{"compound": "hexagonal RhPb", "space_group": "#194", "method": "r²SCAN", "volume of the unit cell (Z = 2) [Å³]": 82.43}
{"compound": "trigonal PbGe₈Si₃", "space_group": "#156", "method": "WC", "volume of the unit cell (Z = 1) [Å³]": 281.0}
{"compound": "ZrNbB4", "space_group": "Immm", "method": "GGA-PBEsol", "volume of the unit cell [Å³]": 114.3, "number of formula units Z": 2}
{"compound": "orthorhombic Tl₂Cu₂SnS₄", "space_group": "#72", "method": "PET-OMat-S (machine-learned potential)", "volume of the unit cell [Å³]": 846.4, "number of atoms in the cell": 36}
{"compound": "In7P5Sb2", "space_group": "R3m", "method": "SevenNet-0 (machine-learned potential)", "volume of the unit cell (hexagonal axes, 42 atoms) [Å³]": 1222}
{"compound": "K2CuF4", "space_group": "P21/c", "method": "r2SCAN+rVV10", "volume of the unit cell (Z = 2) [Å³]": 218.3}
{"compound": "hexagonal ScNb₃Zr₂", "space_group": "#189", "method": "PET-OMat-S (machine-learned potential)", "volume of the unit cell [Å³]": 124.5, "number of formula units Z": 1}
{"compound": "tetragonal Ti₂Ni₂InSb", "space_group": "#122", "method": "WC", "volume of the unit cell (Z = 4) [Å³]": 408.0, "volume per atom [Å³]": 17.00}
{"compound": "monoclinic LaAlSe₂", "space_group": "#4", "method": "GGA-PBEsol", "volume of the unit cell (8 atoms) [Å³]": 190.5}
{"compound": "B2 PdCu", "space_group": "#221", "method": "HSE", "volume of the unit cell [Å³]": 27.06, "number of atoms in the cell": 2}
{"compound": "orthorhombic W₂CrOsO₁₂", "space_group": "#44", "method": "GGA-PBEsol", "volume of the unit cell [Å³]": 421.3, "number of atoms in the cell": 32, "volume per atom [Å³]": 13.17}
{"compound": "trigonal Sc₃NiAu₂", "space_group": "#164", "method": "r²SCAN", "volume of the unit cell [Å³]": 219.1, "number of formula units Z": 2}
{"compound": "tetragonal HgZnI₂", "space_group": "#119", "method": "r²SCAN", "volume of the unit cell [Å³]": 304.2, "number of formula units Z": 2}
{"compound": "orthorhombic CoCu₃Al₈", "space_group": "#21", "method": "GGA-PBEsol", "volume of the unit cell [Å³]": 339.8, "number of atoms in the cell": 24}
{"compound": "Na5LiS6", "space_group": "Amm2", "method": "GGA-PBEsol", "volume of the unit cell [Å³]": 504.8, "number of formula units Z": 2}
{"compound": "orthorhombic V₂WMoSi₄", "space_group": "#25", "method": "MACE-MPA-0 (machine-learned potential)", "volume of the unit cell (8 atoms) [Å³]": 110.7}
{"compound": "orthorhombic FePtNi₆", "space_group": "#25", "method": "GGA-PBEsol", "volume of the unit cell (8 atoms) [Å³]": 89.23}
{"compound": "trigonal Ag₂PdF₆", "space_group": "#162", "method": "r2SCAN+rVV10", "volume of the unit cell (9 atoms) [Å³]": 125.4, "volume per atom [Å³]": 13.93}
{"compound": "monoclinic Cs₂LiGaH₅F", "space_group": "#8", "method": "GGA-PBE", "volume of the unit cell [Å³]": 363.6, "number of atoms in the cell": 20}
{"compound": "hexagonal Sc₂TiO", "space_group": "#194", "method": "r²SCAN", "volume of the unit cell [Å³]": 127.5, "number of formula units Z": 2, "volume per atom [Å³]": 15.94}
{"compound": "rhombohedral La₂ZnVO₆", "space_group": "#148", "method": "r²SCAN", "volume of the unit cell (hexagonal axes) [Å³]": 360.9, "number of formula units Z": 3}
{"compound": "orthorhombic InNbO₄", "space_group": "#65", "method": "DFT-LDA", "volume of the unit cell (Z = 2) [Å³]": 144.0}
{"compound": "hexagonal TaNb₂P₃", "space_group": "#187", "method": "r²SCAN", "volume of the unit cell [Å³]": 95.64, "number of formula units Z": 1, "volume per atom [Å³]": 15.94}
{"compound": "monoclinic KI₂", "space_group": "#12", "method": "r2SCAN+rVV10", "volume of the unit cell [Å³]": 550.0, "number of formula units Z": 4}
{"compound": "tetragonal Zr₂CoAs₄", "space_group": "#115", "method": "OFR2", "volume of the unit cell (7 atoms) [Å³]": 123.7}
{"compound": "Cr3MnGaAl", "space_group": "P4mm", "method": "PET-OMat-S (machine-learned potential)", "volume of the unit cell [Å³]": 74.15, "number of formula units Z": 1}
{"compound": "orthorhombic WMo₃C₄", "space_group": "#31", "method": "PET-OMAD-S (machine-learned potential)", "volume of the unit cell [Å³]": 163.3, "number of atoms in the cell": 16}
{"compound": "rhombohedral Pb₄ZnS₂Te₃", "space_group": "#160", "method": "HSE", "volume of the unit cell (hexagonal axes, 30 atoms) [Å³]": 1138}
{"compound": "delta-TiH₂", "method": "DFT-LDA", "volume of the unit cell (12 atoms) [Å³]": 81.90}
{"compound": "Mg3Cd3Se4S2", "space_group": "Cm", "method": "GGA-PBE", "volume of the unit cell (Z = 2) [Å³]": 648.3}
{"compound": "monoclinic La₂CoMnO₆", "space_group": "#14", "method": "HSE", "volume of the unit cell [Å³]": 235.0, "number of atoms in the cell": 20}
{"compound": "β-Sr₂SiO₄", "space_group": "#14", "method": "r²SCAN", "volume of the unit cell [Å³]": 391.4, "number of formula units Z": 4, "volume per atom [Å³]": 13.98}